compound; symmetry; functional; remark; magnetic moment [μB/formula unit]
CrCdO6I; P312; MS-B86bl; other calculations of this phase find no net moment; 3.00
monoclinic N3 Pa1 Sr2; C2/m; r²SCAN+rVV10; -; 0.00
Sc2Rh; I4/mmm; r²SCAN; -; 1.11
tetragonal Ge2 Nb2 V1; P4/mbm; r²SCAN; -; 0.89